[r2SCAN meta-GGA] Ni3Sn-type LaAl3 [P63/mmc]: permittivity at 633 nm (ε1) = -3.7, permittivity at 633 nm (ε2) = 31